ErGeTi (P4/nmm, no. 129) was studied in r²SCAN, where its volume of the conventional unit cell equals 122.9 Å³ and its number of formula units Z equals 2. La4Se5S (P-1) was studied in r²SCAN, where its unit cell volume equals 340.9 Å³ and its number of formula units Z equals 1.